OsFeC8O8 in C2/m
functional: HSE06+BSE
energy of the first bright exciton: 2.153 eV

CoAsO4 in C2/m, P = 6 GPa
functional: G0W0+BSE
energy of the first bright exciton: 2.694 eV

KNiO6I in P312
functional: HSE06+BSE
energy of the first bright exciton: 2.679 eV
strong-absorption onset (α = 10 μm⁻¹): 2.520 eV